formula	space group	theory	remark	energy relative to the I4mm phase [meV per atom]
TiNbSb	#62	WC	doubtful: it includes the strain energy of another functional's geometry	-15.75